Formula, Symmetry, Method, Remark, Magnetic moment [μB per formula unit]
CsNi₂Sn₆, "P4/mbm, no. 127", PBE, -, 0.00
CuIn₃PtSn, "R3m, no. 160", r2SCAN+rVV10, -, 0.00
Fe₃Ni₅, "P2/m, no. 10", HSE06, another spin order may be lower, 13.46
AlAs₃O₆, "Cmc2₁, no. 36", r2SCAN+rVV10, -, 0.00
AsLa₃Te₃, "P2₁/m, no. 11", r2SCAN+rVV10, -, 0.00
AmO2, Fm-3m, AM05+U, -, 5.00
AlIS, "Pca2₁, no. 29", rev-vdW-DF2, -, 0.00
Co₂Mn₅S₈, "Cm, no. 8", r²SCAN, the magnetic order is undecided, 7.00
A15 Nb₃Sn, "Pm3̄n, no. 223", AM05, -, 0.00
F₁₂O₆RhSc₂Ta₃, "P3̄, no. 147", r2SCAN+rVV10, -, 0.00
MoNbSn, "Cmcm, no. 63", r²SCAN, -, 0.00
Co₃GaRu₂, "Cmmm, no. 65", r2SCAN-L, another spin order may be lower, 3.63
O₈PdSb₂Tl, "P1̄, no. 2", r²SCAN, -, 0.00
AsBa₃I₃, "P2₁/m, no. 11", r2SCAN+rVV10, -, 0.00
PaRh₂Y₂, "C2/c, no. 15", r²SCAN, the magnetic order is undecided, 0.26
AlFeO₃, "R3c, no. 161", HSE06, not the ground state, 5.0
GaGe₃Ni₂, "P4̄m2, no. 115", r²SCAN, -, 0.00
Cl₄CrK₂, "P1̄, no. 2", r2SCAN+rVV10, -, 0.00
Al₂₀LaTi₂, "Fd3̄m, no. 227", r2SCAN+D4, -, 0.00
MgNdSi₂, "I4₁/amd, no. 141", r²SCAN, 4f moments left out, 0.00
Ga₂GeSnTe₂, "R3m, no. 160", r2SCAN+rVV10, -, 0.00
BePd₂Ti, "P4/mmm, no. 123", r²SCAN, the magnetic order is undecided, 0.00
Mn₅Pt₂Re, "P4/mmm, no. 123", LDA, another spin order may be lower, 2.74
C₄Co₁₃Zr₄, "Cmmm, no. 65", PBE, another spin order may be lower, 3.38
O₃VZn, "Cmcm, no. 63", PBE+U, the magnetic order is undecided, 1.0
Ca₂O₆RuTi, "P4/mmm, no. 123", PBEsol, -, 0.16
O₇Sc₂V₂, "C2/m, no. 12", SOGGA, -, 2.00
CdHgSe₂, "Pna2₁, no. 33", r2SCAN+rVV10, -, 0.00
AlInSe₃, "Cc, no. 9", r²SCAN, -, 0.00
K2MgV2O7, P42/mnm, r²SCAN, -, 0.00
CoFePd₄Pt₁₀, "C2/m, no. 12", r²SCAN, another spin order may be lower, 8.54
Li₂O₉Ta₂Te, "R3c, no. 161", r²SCAN, -, 0.00